Ru₂GaB (ruthenium gallium boride) in Cmcm, orthorhombic was studied in r2SCAN, where its formation energy per atom equals -0.36 eV atom⁻¹.
YWO₄Br in P1̄, triclinic was studied in r2SCAN, where its energy above the hull (EAH) equals 0.0 meV per atom, its cohesive energy equals 6.29 eV atom⁻¹, its ρ_calc equals 5.51 g/cm3 and its formation energy per atom including spin-orbit coupling equals -2.737 eV atom⁻¹.
La₂Ni₄GeAs₃ in P4̄m2, tetragonal was studied in r2SCAN, where its CIE 1976 lightness equals 73, its CIE a* equals 0.00, its CIELAB yellow-blue coordinate b* equals 3 and its chroma (C*ab) equals 3.
K3CePa3Se8 in R-3m was studied in r2SCAN+rVV10, where its Ce-5d N(EF) per eV per Ce atom equals 0.30, its Ce-4f N(EF) per eV per Ce atom equals 0.39, its Pa-6d N(EF) per eV per Pa atom equals 0.80, its Pa-5f N(EF) per eV per Pa atom equals 1.01 and its Se-4p N(EF) per eV per Se atom equals 0.061.
the junction between Hg₀.₂₅Mg₀.₇₅S₀.₇₅Te₀.₂₅ and Zn₀.₇₅Mg₀.₂₅Se₀.₉₃₇₅Te₀.₀₆₂₅, pseudomorphic on Zn₀.₇₅Cd₀.₂₅Se(001) was studied in HSE06 + spin-orbit coupling, where its conduction band offset (Zn₀.₇₅Mg₀.₂₅Se₀.₉₃₇₅Te₀.₀₆₂₅ relative to Hg₀.₂₅Mg₀.₇₅S₀.₇₅Te₀.₂₅) equals 0.468 eV, its valence band offset (Hg₀.₂₅Mg₀.₇₅S₀.₇₅Te₀.₂₅ relative to Zn₀.₇₅Mg₀.₂₅Se₀.₉₃₇₅Te₀.₀₆₂₅) equals -0.023 eV, its computed Eg(Hg₀.₂₅Mg₀.₇₅S₀.₇₅Te₀.₂₅) equals 1.908 eV and its computed Eg(Zn₀.₇₅Mg₀.₂₅Se₀.₉₃₇₅Te₀.₀₆₂₅) equals 2.353 eV.
Within r2SCAN, La6NiAg in I4/mmm is found to have a G-modulus of 15.8 GPa, a Young's modulus E of 41.4 GPa, a Poisson's coefficient ν of 0.31, a ρ_calc of 6.56 g/cm3, an incompressibility K of 35.5 GPa and a universal anisotropy factor AU of 0.32.
TiSiC₂ in R3m, rhombohedral was studied in PBEsol, where its lowest zone-center optical phonon frequency (negative if imaginary) equals 64.14 cm^-1.
Rb₂SrCd₂O₄ (rubidium strontium cadmium oxide) in C2/m, monoclinic was studied in r2SCAN, where its valence-band separation Ev1 − Ev2 equals 0.00 eV.